Computed values

[r2SCAN meta-GGA] tetragonal Fe2La3N3Si2 (space group I4/mmm, tetragonal): interband ε2 (3 eV) = 9.0, interband ε2 (5 eV) = 6.0
[r2SCAN meta-GGA] orthorhombic GaPt2Zr (space group Cmcm, orthorhombic): interband ε2 (0.5 eV) = 15, interband ε2 (0.75 eV) = 12, interband ε2 (1 eV) = 18, interband ε2 (1.25 eV) = 20, interband ε2 (1.5 eV) = 21, interband ε2 (2 eV) = 23
[r2SCAN meta-GGA] rhombohedral Ca2Zn17 (space group R-3m, rhombohedral): interband ε2 (0.5 eV) = 160, interband ε2 (0.75 eV) = 83, interband ε2 (1 eV) = 41, interband ε2 (1.25 eV) = 27, interband ε2 (1.5 eV) = 28, interband ε2 (2 eV) = 30
[r2SCAN meta-GGA] orthorhombic AlSr6Zn5 (space group Cmmm, orthorhombic): interband ε2 (0.5 eV) = 68, interband ε2 (0.75 eV) = 45, interband ε2 (1 eV) = 20, interband ε2 (1.25 eV) = 12, interband ε2 (1.5 eV) = 11, interband ε2 (2 eV) = 12
[r2SCAN meta-GGA] orthorhombic Mg2Pt2Y (space group Cmc2_1, orthorhombic): interband ε2 (0.5 eV) = 87, interband ε2 (0.75 eV) = 61, interband ε2 (1 eV) = 50, interband ε2 (1.25 eV) = 31, interband ε2 (1.5 eV) = 22, interband ε2 (2 eV) = 14
[r2SCAN meta-GGA] tetragonal AlPd6Pt2 (space group P4_2/mnm, tetragonal): interband ε2 (0.5 eV) = 100, interband ε2 (0.75 eV) = 63, interband ε2 (1 eV) = 43, interband ε2 (1.25 eV) = 33, interband ε2 (1.5 eV) = 28, interband ε2 (2 eV) = 18
[r2SCAN meta-GGA] ErNi2P2 (space group I4/mmm): interband ε2 (0.5 eV) = 13, interband ε2 (0.75 eV) = 28, interband ε2 (1 eV) = 29, interband ε2 (1.25 eV) = 31, interband ε2 (1.5 eV) = 19, interband ε2 (2 eV) = 12
[r2SCAN meta-GGA] orthorhombic AlCuZr (space group Imma, orthorhombic): interband ε2 (3 eV) = 12, interband ε2 (5 eV) = 8.6
[r2SCAN meta-GGA] trigonal CScSeZr (space group P-3m1, trigonal): interband ε2 (3 eV) = 9.5, interband ε2 (5 eV) = 9.8
[r2SCAN meta-GGA] tetragonal CFe2MgNi (space group P4/mmm, tetragonal): interband ε2 (0.5 eV) = 61, interband ε2 (0.75 eV) = 44, interband ε2 (1 eV) = 34, interband ε2 (1.25 eV) = 18, interband ε2 (1.5 eV) = 14, interband ε2 (2 eV) = 14
[r2SCAN meta-GGA] VIrB3 (space group Cmcm): interband ε2 (3 eV) = 22, interband ε2 (5 eV) = 8.8
[r2SCAN meta-GGA] CaMg2In4 (space group I4/mmm): interband ε2 (3 eV) = 11, interband ε2 (5 eV) = 2.6
[r2SCAN meta-GGA] tetragonal GeIn4La3 (space group I4/mcm, tetragonal): interband ε2 (3 eV) = 10, interband ε2 (5 eV) = 9.3
[r2SCAN meta-GGA] tetragonal Ir3Mg2PdSn4 (space group P-4m2, tetragonal): interband ε2 (0.5 eV) = 60, interband ε2 (0.75 eV) = 36, interband ε2 (1 eV) = 35, interband ε2 (1.25 eV) = 31, interband ε2 (1.5 eV) = 24, interband ε2 (2 eV) = 22
[r2SCAN meta-GGA] tetragonal Mo2PdRu (space group I4/mmm, tetragonal): interband ε2 (0.5 eV) = 32, interband ε2 (0.75 eV) = 42, interband ε2 (1 eV) = 49, interband ε2 (1.25 eV) = 50, interband ε2 (1.5 eV) = 45, interband ε2 (2 eV) = 44
[r2SCAN meta-GGA] Ba2Zn2In (space group Immm): interband ε2 (3 eV) = 9.8, interband ε2 (5 eV) = 4.0
[r2SCAN meta-GGA] tetragonal AuGaV2 (space group P4/mmm, tetragonal): interband ε2 (3 eV) = 20, interband ε2 (5 eV) = 9.1
[r2SCAN meta-GGA] tetragonal AuNiPd (space group P4/nmm, tetragonal): interband ε2 (0.5 eV) = 72, interband ε2 (0.75 eV) = 51, interband ε2 (1 eV) = 43, interband ε2 (1.25 eV) = 32, interband ε2 (1.5 eV) = 21, interband ε2 (2 eV) = 17
[r2SCAN meta-GGA] hexagonal Al3Ni2Th (space group P6/mmm, hexagonal): interband ε2 (0.5 eV) = 26, interband ε2 (0.75 eV) = 21, interband ε2 (1 eV) = 23, interband ε2 (1.25 eV) = 23, interband ε2 (1.5 eV) = 24, interband ε2 (2 eV) = 23
[r2SCAN meta-GGA] hexagonal Ir3TiY2 (space group P6_3/mmc, hexagonal): interband ε2 (0.5 eV) = 88, interband ε2 (0.75 eV) = 45, interband ε2 (1 eV) = 28, interband ε2 (1.25 eV) = 26, interband ε2 (1.5 eV) = 25, interband ε2 (2 eV) = 24
[r²SCAN+rVV10] BaGaBi (space group P63mc): interband ε2 (0.5 eV) = 19, interband ε2 (0.75 eV) = 21, interband ε2 (1 eV) = 21, interband ε2 (1.25 eV) = 18, interband ε2 (1.5 eV) = 15, interband ε2 (2 eV) = 18
[r2SCAN meta-GGA] Pd2HfIn (space group P4/mmm): interband ε2 (0.5 eV) = 44, interband ε2 (0.75 eV) = 30, interband ε2 (1 eV) = 32, interband ε2 (1.25 eV) = 25, interband ε2 (1.5 eV) = 22, interband ε2 (2 eV) = 17
[r2SCAN meta-GGA] Nb2Mo (space group I4/mmm): interband ε2 (3 eV) = 20, interband ε2 (5 eV) = 20
[r2SCAN meta-GGA] tetragonal BaIn5Ir (space group P4/mmm, tetragonal): interband ε2 (3 eV) = 11, interband ε2 (5 eV) = 5.6